DFT results

VFe3Ni4 (Cmmm) / r2SCAN+rVV10 / maximum local magnetic moment 2.96 μ_B / saturation magnetization 1.26 T / magnitude of the spin polarization at the Fermi level 25 % / energy change from FM to the most stable non-FM ordering 40.4 meV per magnetic atom